{"compound": "La3AgIn3Ge2", "space_group": "P-62m, No. 189", "method": "DFT-r2SCAN", "energy above hull [meV/atom]": 14, "cohesive energy [eV/atom]": 4.00, "states at Fermi level [per eV per atom]": 0.56, "unenhanced Sommerfeld coefficient [mJ/(mol K²)]": 11.97, "density [g/cm³]": 7.31}
{"compound": "Mn5FeCo6", "space_group": "Cmmm, No. 65", "method": "DFT-r2SCAN", "energy above hull [meV/atom]": 60, "cohesive energy [eV/atom]": 4.24, "states at Fermi level [per eV per atom]": 0.71, "unenhanced Sommerfeld coefficient [mJ/(mol K²)]": 20.2, "density [g/cm³]": 8.26}
{"compound": "HfAgAu2", "space_group": "Pmmn, No. 59", "method": "DFT-r2SCAN", "energy above hull [meV/atom]": 52, "cohesive energy [eV/atom]": 4.41, "states at Fermi level [per eV per atom]": 0.41, "unenhanced Sommerfeld coefficient [mJ/(mol K²)]": 3.84, "density [g/cm³]": 15.72, "formation energy with spin-orbit coupling [eV/atom]": -0.416}
{"compound": "Zr2FeNiIr2Al2", "space_group": "P-4m2", "method": "DFT-r2SCAN", "energy above hull [meV/atom]": 67, "cohesive energy [eV/atom]": 6.00, "states at Fermi level [per eV per atom]": 0.41, "unenhanced Sommerfeld coefficient [mJ/(mol K²)]": 7.76, "density [g/cm³]": 10.11, "cohesive energy with spin-orbit coupling [eV/atom]": 5.77}
{"compound": "In3Se4", "space_group": "R-3m, No. 166", "method": "r²SCAN+rVV10", "energy above hull [meV/atom]": 11, "cohesive energy [eV/atom]": 3.34, "states at Fermi level [per eV per atom]": 0.14, "unenhanced Sommerfeld coefficient [mJ/(mol K²)]": 2.31, "density [g/cm³]": 6.22}
{"compound": "YRh4Ga6", "space_group": "P-6m2, No. 187", "method": "DFT-r2SCAN", "energy above hull [meV/atom]": 98, "cohesive energy [eV/atom]": 4.58, "states at Fermi level [per eV per atom]": 0.36, "unenhanced Sommerfeld coefficient [mJ/(mol K²)]": 9.3, "density [g/cm³]": 8.60}
{"compound": "Ti6RuGa3", "space_group": "P21/m, No. 11", "method": "DFT-r2SCAN", "energy above hull [meV/atom]": 91, "cohesive energy [eV/atom]": 4.77, "states at Fermi level [per eV per atom]": 0.58, "unenhanced Sommerfeld coefficient [mJ/(mol K²)]": 13.6, "density [g/cm³]": 6.36}
{"compound": "YNi2", "space_group": "Fd-3m", "method": "DFT-r2SCAN", "energy above hull [meV/atom]": 5, "cohesive energy [eV/atom]": 4.84, "states at Fermi level [per eV per atom]": 0.39, "unenhanced Sommerfeld coefficient [mJ/(mol K²)]": 2.76, "density [g/cm³]": 7.59}